Simulation summary

K2BrClF8 [Immm]
functional: DFT (r2SCAN)
per-atom electron population of the occupied K(3p) states: 6.0
K 3p-band center vs. VBM (occupied states): -11.13 eV
per-atom electron population of the occupied Br(4p) states: 3.3
Br 4p-band center vs. VBM (occupied states): -3.99 eV
per-atom electron population of the occupied Cl(3p) states: 3.4
Cl 3p-band center vs. VBM (occupied states): -5.05 eV

C12H9BrClN3O4 [P-1]
functional: r2SCAN+rVV10
per-atom electron population of the occupied C(2p) states: 2.6
C 2p-band center vs. VBM (occupied states): -5.24 eV
per-atom electron population of the occupied H(1s) states: 0.6
H 1s-band center vs. VBM (occupied states): -6.60 eV
per-atom electron population of the occupied O(2p) states: 4.5
O 2p-band center vs. VBM (occupied states): -3.28 eV

InGa [Pmmm]
functional: DFT (r2SCAN)
per-atom electron population of the occupied Ga(4p) states: 1.7
band center ε_4p − E_F of occupied Ga states: -3.73 eV

MgRhPtGa [F-43m]
functional: DFT (r2SCAN)
per-atom electron population of the occupied Rh(4d) states: 8.6
band center ε_4d − E_F of occupied Rh states: -2.85 eV
per-atom electron population of the occupied Pt(5d) states: 9.2
band center ε_5d − E_F of occupied Pt states: -4.23 eV
per-atom electron population of the occupied Ga(4s) states: 1.2
band center ε_4s − E_F of occupied Ga states: -7.98 eV

LiRa4Sb3O12 [Im-3m]
functional: DFT (r2SCAN)
per-atom electron population of the occupied Sb(5s) states: 0.7
Sb 5s-band center vs. VBM (occupied states): -7.67 eV
per-atom electron population of the occupied Sb(5p) states: 1.1
Sb 5p-band center vs. VBM (occupied states): -4.33 eV
per-atom electron population of the occupied O(2p) states: 5.2
O 2p-band center vs. VBM (occupied states): -1.65 eV

Cs3Pu2Br9 [P-3m1]
functional: r2SCAN+U
per-atom electron population of the occupied Cs(5p) states: 6.0
Cs 5p-band center vs. VBM (occupied states): -7.59 eV
per-atom electron population of the occupied Pu(6d) states: 2.0
per-atom electron population of the occupied Pu(5f) states: 5.3
Pu 5f-band center vs. VBM (occupied states): -0.55 eV
per-atom electron population of the occupied Br(4p) states: 5.4

Y3Pd2Ag [P4/mmm]
functional: DFT (r2SCAN)
per-atom electron population of the occupied Y(4d) states: 2.0
band center ε_4d − E_F of occupied Y states: -2.22 eV
per-atom electron population of the occupied Pd(4d) states: 9.3
band center ε_4d − E_F of occupied Pd states: -3.41 eV
per-atom electron population of the occupied Ag(4d) states: 9.7
band center ε_4d − E_F of occupied Ag states: -5.35 eV

Ra2YMoO6 [Immm]
functional: r2SCAN+U
per-atom electron population of the occupied Y(4d) states: 1.3
Y 4d-band center vs. VBM (occupied states): -4.14 eV
per-atom electron population of the occupied Mo(4d) states: 3.5
Mo 4d-band center vs. VBM (occupied states): -4.90 eV
per-atom electron population of the occupied O(2p) states: 5.1
O 2p-band center vs. VBM (occupied states): -3.45 eV

C14H14Fe2O8Se [P-1]
functional: r2SCAN+rVV10
per-atom electron population of the occupied Fe(3d) states: 6.9
Fe 3d-band center vs. VBM (occupied states): -1.78 eV
per-atom electron population of the occupied H(1s) states: 0.6
H 1s-band center vs. VBM (occupied states): -5.16 eV
per-atom electron population of the occupied C(2p) states: 2.5
C 2p-band center vs. VBM (occupied states): -5.37 eV

C10H18O4Sn2 [P-1]
functional: r2SCAN+rVV10
per-atom electron population of the occupied Sn(5s) states: 1.0
Sn 5s-band center vs. VBM (occupied states): -6.89 eV
per-atom electron population of the occupied Sn(5p) states: 1.3
Sn 5p-band center vs. VBM (occupied states): -2.82 eV
per-atom electron population of the occupied H(1s) states: 0.6
H 1s-band center vs. VBM (occupied states): -4.64 eV

MnPt3Te8 [R-3m]
functional: r2SCAN+rVV10
per-atom electron population of the occupied Mn(3d) states: 5.5
band center ε_3d − E_F of occupied Mn states: -3.43 eV
per-atom electron population of the occupied Pt(5d) states: 8.8
band center ε_5d − E_F of occupied Pt states: -4.27 eV
per-atom electron population of the occupied Te(5s) states: 1.9
band center ε_5s − E_F of occupied Te states: -11.66 eV

NbVGa2 [P4/mmm]
functional: DFT (r2SCAN)
per-atom electron population of the occupied Ga(4p) states: 2.3
band center ε_4p − E_F of occupied Ga states: -3.95 eV

PdPt2Zn [P4/mmm]
functional: DFT (r2SCAN)
per-atom electron population of the occupied Pd(4d) states: 9.3
band center ε_4d − E_F of occupied Pd states: -3.03 eV
per-atom electron population of the occupied Pt(5d) states: 9.1
band center ε_5d − E_F of occupied Pt states: -3.15 eV
per-atom electron population of the occupied Zn(3d) states: 10
band center ε_3d − E_F of occupied Zn states: -7.15 eV

YMoN3 [Ama2]
functional: DFT (r2SCAN)
per-atom electron population of the occupied Y(4d) states: 1.3
Y 4d-band center vs. VBM (occupied states): -2.78 eV
per-atom electron population of the occupied Mo(4d) states: 3.7
Mo 4d-band center vs. VBM (occupied states): -3.94 eV
per-atom electron population of the occupied N(2p) states: 4.0
N 2p-band center vs. VBM (occupied states): -2.47 eV

RbTi2Br8 [P-1]
functional: r2SCAN+U+rVV10
per-atom electron population of the occupied Rb(4p) states: 6.0
band center ε_4p − E_F of occupied Rb states: -11.50 eV
per-atom electron population of the occupied Ti(3d) states: 2.5
band center ε_3d − E_F of occupied Ti states: -3.38 eV
per-atom electron population of the occupied Br(4p) states: 5.4
band center ε_4p − E_F of occupied Br states: -3.44 eV

CoGaAlO4 [P4122]
functional: r2SCAN+U
per-atom electron population of the occupied Al(3p) states: 0.7
Al 3p-band center vs. VBM (occupied states): -4.58 eV
per-atom electron population of the occupied O(2p) states: 5.1
O 2p-band center vs. VBM (occupied states): -3.57 eV